Computed values

At the PET-OMAD-S (machine-learned potential) level, AgSO4 [#2] shows a volume of the conventional unit cell (Z = 2) of 168.0 Å³. At the MACE-MPA-0 (machine-learned potential) level, Ba3Au2Cd2As4 [#164] shows a unit-cell volume of 310.4 Å³ and a number of formula units Z of 1. According to HSE06 hybrid DFT, zeta-Mn2N (remark: doubtful: it relaxed to a cell whose proportions differ from the given one's by over 8%) has a conventional cell volume (Z = 4) of 161.5 Å³. According to BEEF-vdW, PdRhTe2 [#164] has a unit cell volume of 87.20 Å³, a number of formula units Z of 1 and a volume per atom of 21.80 Å³. According to r2SCAN meta-GGA, CaCu6Sn2 [P4/mmm] has a unit cell volume (Z = 1) of 152.3 Å³. At the PET-OMat-S (machine-learned potential) level, AuIn2 [#164] (remark: doubtful: it relaxed to a cell whose proportions differ from the given one's by over 8%) shows a cell volume V of 75.41 Å³ and a number of atoms in the cell of 3. At the r²SCAN+U level, NiRh2O6 [#136] shows a unit cell volume (18 atoms) of 181.6 Å³. At the MACE-MPA-0 (machine-learned potential) level, V9Se8 [P1] shows a cell volume V of 290.6 Å³ and a number of atoms in the cell of 17. According to DFT (PBE), Ti6AlInN2 [#123] has a cell volume V of 144.5 Å³ and a number of formula units Z of 1. According to DFT-LDA, hexagonal V2N has a volume of the unit cell (Z = 3) of 90.29 Å³ and a volume per atom of 10.03 Å³. According to DFT-LDA, Hf3S2Se2Te2 [#12] has a unit cell volume of 449.2 Å³ and a number of formula units Z of 2. At the r2SCAN meta-GGA level, Co2CuAl [#69] shows a volume of the unit cell (Z = 4) of 188.2 Å³. According to DFT (PBEsol), Ni2Cu7 [#71] has a volume of the unit cell of 199.1 Å³, a number of formula units Z of 2 and a volume per atom of 11.06 Å³. According to r2SCAN meta-GGA, PtNiAl3 [#156] has a unit cell volume of 73.94 Å³ and a number of formula units Z of 1. According to r²SCAN+rVV10, CsK2P11 [#155] has a volume of the unit cell (hexagonal axes) of 1277 Å³, a number of formula units Z of 3 and a volume per atom of 30.40 Å³. At the OFR2 level, MoIr5RhGa [#47] shows a conventional cell volume (Z = 1) of 112.9 Å³. At the PBE+U level, Rb4CuMnF8 [#140] shows a unit cell volume of 1032 Å³ and a number of atoms in the cell of 56. At the DFT (PBE) level, HfSi2O6 [#21] shows a cell volume (Z = 2) of 306.5 Å³. According to PET-OMat-S (machine-learned potential), CoCu2 [#225] has a cell volume V of 166.1 Å³ and a number of atoms in the cell of 12. According to DFT (PBEsol), TiMoPtSi3 [#38] has a cell volume (12 atoms) of 171.1 Å³ and a volume per atom of 14.26 Å³. At the DFT-LDA level, LiNbO3 [C2/m] shows a volume of the conventional unit cell of 227.2 Å³ and a number of atoms in the cell of 20. At the PET-OMat-S (machine-learned potential) level, TbIr2Ge2 [#129] shows a unit cell volume of 181.3 Å³, a number of atoms in the cell of 10 and a volume per atom of 18.13 Å³. At the r2SCAN meta-GGA level, Mg3Fe3O8 [#166] shows a unit cell volume (hexagonal axes) of 431.8 Å³, a number of formula units Z of 3 and a volume per atom of 10.28 Å³. At the r2SCAN meta-GGA level, double perovskite Cs2AgAuCl6 [#139] shows a cell volume (20 atoms) of 594.6 Å³ and a volume per atom of 29.73 Å³.